We ran r2SCAN+U on cubic ThNiF6 [Fm-3m, cubic] and found that its net magnetization is 0.0 Bohr magnetons per atom. When cubic Mo2Y2O7 [Fd-3m, cubic] (+2% biaxial strain in the (001) plane) is calculated with GGA-PBEsol, the net magnetization is 0.4 Bohr magnetons per atom.